Computed values

AgHg2GaSeS3 (Cm, No. 8)
functional: PBEsol
volume of the unit cell (16 atoms): 383.3 Å³

Ti3Sn (Pm-3m, No. 221)
functional: PBE
volume of the unit cell: 72.35 Å³
number of atoms in the cell: 4

ZnTi6N4 (Cmcm, No. 63)
functional: r2SCAN
unit cell volume: 494.6 Å³
number of atoms in the cell: 44

Ag2VI3O11 (Pbca, No. 61)
functional: PBE
unit cell volume (Z = 8): 2089 Å³

1T-SnSe2 (P-3m1, No. 164)
functional: PET-OMat-S+D3(BJ) (machine-learned potential)
unit-cell volume: 77.13 Å³
number of formula units Z: 1

SrPd (Fm-3m, No. 225)
functional: r2SCAN+rVV10
unit cell volume (8 atoms): 228.7 Å³
volume per atom: 28.59 Å³

PbZnSeTe (P3m1)
functional: HSE06+D3
unit cell volume: 257.1 Å³
number of atoms in the cell: 8

Hf2TiN3 (P-3m1)
functional: vdW-DF-cx
unit cell volume (Z = 1): 64.71 Å³
volume per atom: 10.78 Å³

TiMo2AlC2 MAX phase
functional: PET-OMAD-S (machine-learned potential)
volume of the unit cell: 142.4 Å³
number of formula units Z: 2

W2ReOsB2 (Fmm2, No. 42)
functional: r2SCAN
volume of the unit cell (Z = 4): 282.7 Å³
volume per atom: 11.78 Å³

CsI2Cl (R-3m, No. 166)
functional: LDA
unit cell volume (hexagonal axes, 12 atoms): 460.2 Å³
volume per atom: 38.35 Å³

Cu3Au-type PtCu3
functional: PET-OMAD-S (machine-learned potential)
volume of the unit cell: 49.28 Å³
number of atoms in the cell: 4